First-principles data

Hf4TiS6Se4 [P3m1] by rVV10 -> unit cell volume 350.0 Å³, number of formula units Z 1, volume per atom 23.33 Å³